Calculated properties

Compound; Symmetry; System; Theory; Remark; top zone-centre optical mode [cm^-1]
MgCdZn2Te4; Amm2; -; PET-MAD-S 1.6 (machine-learned potential); without LO-TO splitting; 273
Cr2Pt; Fd-3m; -; LDA; without LO-TO splitting; 300
Al3GaAu4; P4/mmm, #123; -; MACE-MPA-0 (machine-learned potential); without LO-TO splitting; 230
hafnium titanate; P1, #1; -; r²SCAN; without LO-TO splitting; 806
wurtzite-derived Mg2PN3; -; (100) plane strained biaxially by +1%; r²SCAN; without LO-TO splitting; 1000
TlNa4I5; Immm, #71; -; PET-MAD-S 1.6+D3(BJ) (machine-learned potential); without LO-TO splitting; 163
Ni3IrY2; R-3m, #166; -; PBEsol; without LO-TO splitting; 267
MgAg3B; P63/mmc; -; PET-OMAD-S (machine-learned potential); without LO-TO splitting; 449
CS14; R-3m, #166; external pressure of 1.5 GPa; rVV10; without LO-TO splitting; 1483
BiAlCo2Ta2; I-42d, #122; -; SevenNet-0 (machine-learned potential); without LO-TO splitting; 282
jimboite (manganese orthoborate); -; -; PBEsol+U; without LO-TO splitting; 1255
AlB4N5; R3m, #160; external pressure of 10 GPa; r²SCAN; without LO-TO splitting; 1297